Simulation summary

Crystal  Symmetry  System  Theory  Remark  Result
Bi2GeO5  Cmc21, No. 36  Bi-site vacancy (VBi)  r2SCAN with HSE06 band edges  further charges may be stable  no. of unpaired electrons for defect charge +3 2; no. of unpaired electrons for defect charge +2 1; no. of unpaired electrons for defect charge +1 2; no. of unpaired electrons for defect charge -3 0.00
ordered Ti2Ge0.5Si0.5C  P-6m2, No. 187  -  r2SCAN  -  real permittivity ε′ at 633 nm 5.2; imaginary permittivity ε″ at 633 nm 18
anti-CdCl2-type Y2C  -  T = 600 K  r2SCAN+rVV10  -  κ-weighted median phonon group velocity for transport along the most conductive direction 2.4 km/s; median τ of heat-carrying phonons along the κ_max direction 7.0 ps
Cu13Fe2Ge2S16  P-43m, No. 215  -  r2SCAN  -  density of electronic states at εF 0.38 per eV per atom
chalcopyrite GaAs0.5P0.5  -  As on the Ga site (AsGa)  HSE06  -  charge-state transition level (+2/+1) referenced to the VBM 0.64 eV; charge-state transition level (+2/+1) under the CBM 1.41 eV; charge-state transition level (+1/0) referenced to the VBM 1.03 eV; charge-state transition level (+1/0) under the CBM 1.03 eV; charge-state transition level (0/−1) referenced to the VBM 1.92 eV; charge-state transition level (0/−1) under the CBM 0.13 eV
Ca2Ta2O6F  Fd-3m  -  r2SCAN  -  magnetic moment at the Ta site 0.17 Bohr magnetons
MgS/Hg0.125Mg0.875S on GaAs(001)  -  -  HSE06+SOC  -  conduction band offset (Hg0.125Mg0.875S relative to MgS) -0.713 eV; valence band offset (MgS relative to Hg0.125Mg0.875S) -0.406 eV; calculated Eg(MgS) 4.534 eV; calculated Eg(Hg0.125Mg0.875S) 3.415 eV
SnOF2  P21  -  r2SCAN  -  bulk modulus B 86 GPa
La5CO4  I4/m, No. 87  -  r2SCAN  -  lightness (L*) 61; redness (a*) 2; colour coordinate b* 26; CIELAB chroma C* 26
Na6SrBr8  Fm-3m, No. 225  -  r2SCAN+rVV10  -  electron density-of-states effective mass 0.34 m_e; Nc at 300 K 4.9e+18 cm⁻³; energy difference between the first and second conduction bands 1.23 eV; effective mass of a hole (m*h) 2.5 m_e; DOS effective mass m*_DOS (holes) 6.1 m_e; valence band effective density of states Nv at 300 K 3.8e+20 cm⁻³
hexagonal GaS (0001) covered by rhombohedral AlF3 (0001)  -  -  r2SCAN+rVV10 with HSE06 band edges  -  valence band offset (AlF3 relative to GaS) -8.42 eV; conduction band offset (AlF3 relative to GaS) 0.04 eV
MgCoNiSn  F-43m, No. 216  Mössbauer hyperfine parameters of 119Sn  r2SCAN  -  tin isomer shift referenced to SnO2 or CaSnO3 1.28 mm/s; nuclear quadrupole splitting of Sn 0.00 mm/s
LaNi3Rh2  P6/mmm, No. 191  -  the RPA on formation and cohesion (on r2SCAN's orbitals)  -  E_f (RPA) -0.218 eV per atom
La5Si2Bi2(100) slab  Cmce, No. 64  Bi termination above 2 La  r2SCAN+rVV10  -  specific surface energy 0.73 J/m^2
Nb2FePtSn2  I-42d  holes  r2SCAN+SOC  The undoped crystal's own electrons and holes change the coefficient by 10 μV/K or more up to 10¹⁸ per cm³ at 600 K and up to 10¹⁹ at 900 K, and the second set's often at heavier doping and lower temperature too. Those values, of which some even have their sign reversed, hang on the gap, and on giving electrons and holes the same relaxation time. HSE06 gives these bands a gap of 1.08 eV  S (900 K, doping 1e+18 cm⁻³) -200 μV/K; S (900 K, doping 1e+19 cm⁻³) 190 μV/K; S (900 K, doping 1e+20 cm⁻³) 401 μV/K; S (900 K, doping 1e+21 cm⁻³) 219 μV/K
film of β-W (111) on cubic Ir (111)  -  -  r2SCAN+rVV10  -  ideal work of separation (W_sep) 6.26 J/m^2; d_min (film–substrate) 2.54 Å; work function of W minus that of Ir -1.14 eV